Simulation summary

half-Heusler ScPdBi by DFT (r2SCAN) => vibrational free energy (50 K) 25 meV/atom, vibrational free energy (100 K) 20 meV/atom, vibrational free energy (200 K) -3 meV/atom, vibrational free energy (298 K) -37 meV/atom, vibrational free energy (600 K) -185 meV/atom, vibrational free energy (1000 K) -441 meV/atom
Ca4GeP4 (space group P42/nmc), Sb on Ge's site, in the growth that favours it most by r2SCAN with HSE06 band edges (remark: further charges may be stable) => formation energy with Fermi level at valence band top (charge +1) 1.22 eV
Au1 Mg1 Zr1 (space group P-62m) by DFT (r2SCAN) => nearest neighbours (Mg–Au) 2.67 Å, nearest neighbours (Zr–Au) 2.90 Å
Ge4 Ni2 Sc3 (space group C2/m) by DFT (r2SCAN) => field gradient Vzz (Ni) 1.24 ×10²¹ V/m², field gradient's asymmetry (Ni) 0.23, quadrupole coupling size (Ni) 4.86 MHz, highest NQR line (Ni) 2.45 MHz
Mo1 Nb1 S8 W2 (space group Pmm2) by r2SCAN+rVV10 => plasma frequency 1.65 eV, rms Fermi velocity 3.06 ×10⁵ m/s, resistivity times mean free path 55.9 ×10⁻¹⁶ Ω m², lowest plasma frequency 0.83 eV, highest plasma frequency 2.21 eV, resistivity times mean free path along best axis 30.7 ×10⁻¹⁶ Ω m²
Al2 Cs3 F9 (space group P63/mmc) by DFT (r2SCAN) => elastic constant (C11) 48.3 GPa, elastic constant (C12) 27.0 GPa, elastic constant (C13) 13.8 GPa, elastic constant (C33) 37.1 GPa, elastic constant (C44) 12.4 GPa
Ag1 Sn1 Y2 (space group Amm2) by DFT (r2SCAN) => calculated band gap 0.0 eV
Ca4 Mg1 Se5 (space group R-3m), (10-17)-oriented surface, terminated by a half layer of Se, with Ca, Se, Ca, Se and Mg beneath by r2SCAN+rVV10 => calculated gap at face 2.49 eV